First-principles data

compound & symmetry & functional & result \\
\hline
orthorhombic CaCsI$_{3}$ & #63 & r2SCAN meta-GGA & average electron effective mass 0.66 m0 \\
rhombohedral C$_{21}$H$_{30}$AuF$_{6}$Sb & #146 & r2SCAN+rVV10 & Bader partial charge averaged over Au sites 0.36 e; Bader partial charge averaged over C sites -0.02 e; Bader partial charge averaged over Sb sites 3.39 e; Bader partial charge averaged over H sites 0.04 e; Bader partial charge averaged over F sites -0.73 e \\